Compound; Symmetry; Functional; Result
Nb2ZrCaB8; Immm; PET-OMat-S (machine-learned potential); "unit cell volume 241.4 Å³; number of atoms in the cell 24"
MoW3S8; Pmm2; r²SCAN+D3(BJ); "volume of the conventional unit cell 215.5 Å³; number of atoms in the cell 12"
Hg3Rb2Cl4; I4/mmm; r2SCAN; "cell volume V 603.0 Å³; number of atoms in the cell 18; volume per atom 33.50 Å³"
potassium hexabromostannate; Pc; PBEsol; "unit cell volume (18 atoms) 654.3 Å³; volume per atom 36.35 Å³"
K2LiAlP2; P-4m2; r²SCANh; "cell volume V 133.1 Å³; number of formula units Z 1"
Rb4P2S6·6H2O; P21/c; r2SCAN; "volume of the conventional unit cell 970.2 Å³; number of atoms in the cell 60"
SeO3; P6322; r2SCAN; "volume of the conventional unit cell 73.39 Å³; number of formula units Z 2"
WRa2O5; Pnma; r2SCAN; conventional cell volume (32 atoms) 521.9 Å³
RuZn2Al6; P-62m; PET-OMat-S (machine-learned potential); "conventional cell volume 140.6 Å³; number of formula units Z 1"
berlinite AlPO4; P3121; SevenNet-0 (machine-learned potential); "unit cell volume 247.9 Å³; number of formula units Z 3"
La4GeAsTe2; P2/m; r2SCAN; "cell volume 259.6 Å³; number of formula units Z 1"
CsKCa2Bi2; P4mm; PBEsol; "unit cell volume 251.6 Å³; number of formula units Z 1"